Calculated properties

Within LDA, Cd4HgS5 (space group Imm2) is found to have a unit-cell volume of 489.5 Å³, a number of formula units Z of 2 and a volume per atom of 24.47 Å³.
La3Cu (space group P4/mmm) was studied in r²SCAN, where its unit-cell volume equals 122.7 Å³ and its number of atoms in the cell equals 4.
Bi2Sb2Po2Te (space group R-3m) was studied in r²SCAN, where its unit-cell volume (hexagonal axes, Z = 3) equals 744.5 Å³.
TiTa2Nb2N6 (space group C2/m) was studied in PBEsol, where its unit-cell volume (22 atoms) equals 236.1 Å³.
Al2Ga2TiO8 (space group C2/m) was studied in HSEsol, where its unit-cell volume (26 atoms) equals 273.4 Å³.
Sc2Ni4Zn3 (space group Cmce) was studied in r²SCAN, where its unit-cell volume (Z = 4) equals 503.3 Å³.
Within r²SCAN, Ca3In2O6 (space group I4/mmm) is found to have a unit-cell volume of 320.7 Å³ and a number of formula units Z of 2.
Co2WSi3 (space group P-4m2) was studied in optB86b-vdW, where its unit-cell volume equals 81.34 Å³ and its number of atoms in the cell equals 6.
B2NAs (space group R3m) was studied in GFN1-xTB (tight binding), where its unit-cell volume (hexagonal axes) equals 116.7 Å³ and its number of atoms in the cell equals 12.
Tl2NbSCl5 (space group I4mm) was studied in BLYP, where its unit-cell volume (18 atoms) equals 570.0 Å³ and its volume per atom equals 31.67 Å³.
Within rigid-ion Morse (force field), ZrSi2O6 (space group C2/c) is found to have a unit-cell volume (36 atoms) of 454.2 Å³.
RaBa(O2)2 (space group C2/m) was studied in r²SCAN+rVV10, where its unit-cell volume equals 205.2 Å³ and its number of atoms in the cell equals 12.
Ti(SeO3)2 (space group P21/c) was studied in r²SCAN, where its unit-cell volume (18 atoms) equals 289.8 Å³ and its volume per atom equals 16.10 Å³.
Within SOGGA, magnesium orthosilicate (Mg2SiO4) (space group P-3m1) is found to have a unit-cell volume of 145.8 Å³, a number of formula units Z of 2 and a volume per atom of 10.41 Å³.
Within r²SCAN, Mn2Rh (space group I4/mmm) is found to have a unit-cell volume (6 atoms) of 84.84 Å³ and a volume per atom of 14.14 Å³.
Within rVV10, C6H18Si2Te (space group C2/c) is found to have a unit-cell volume of 1150 Å³ and a number of atoms in the cell of 108.